Computed values

- Sb2Te3 (antimony telluride) (Pnma, orthorhombic): PBE+D3(BJ) volume of the conventional unit cell 633.0 Å³, number of formula units Z 4, volume per atom 31.65 Å³
- Sb2OS2 (antimony oxysulfide) (P4/nmm, tetragonal): PBE+D3(BJ) volume of the conventional unit cell (10 atoms) 196.4 Å³
- Ba4ZnCd (Cmmm): PBEsol volume of the conventional unit cell (12 atoms) 504.8 Å³, volume per atom 42.06 Å³
- GaHfSe3 (P-3m1, trigonal): r2SCAN+rVV10 volume of the conventional unit cell 249.0 Å³, number of formula units Z 2
- TiFeNiSi2 (I-4m2, tetragonal): HSE06 volume of the conventional unit cell 125.9 Å³, number of formula units Z 2
- VHfNbO6 (Cm, monoclinic): PET-OMat-S (machine-learned potential) volume of the conventional unit cell 231.3 Å³, number of formula units Z 2
- TiCrN2 (R-3m, rhombohedral): r2SCAN+rVV10 (remark: doubtful) volume of the conventional unit cell (hexagonal axes, 12 atoms) 110.2 Å³
- MgPdAuZn5 (C2/m, monoclinic): HSE06 volume of the conventional unit cell (Z = 4) 509.0 Å³, volume per atom 15.90 Å³
- NaCo2S4 (Pm, monoclinic): r2SCAN volume of the conventional unit cell 126.8 Å³, number of formula units Z 1
- Zr6NiTe2 (P-62m): PBE volume of the conventional unit cell (9 atoms) 192.2 Å³
- Bi2SbTe5 (R-3m, rhombohedral): r2SCAN+rVV10 volume of the conventional unit cell (hexagonal axes) 1613 Å³, number of atoms in the cell 48
- TlPbCu2F8 (I-4): r2SCAN volume of the conventional unit cell 336.5 Å³, number of formula units Z 2, volume per atom 14.02 Å³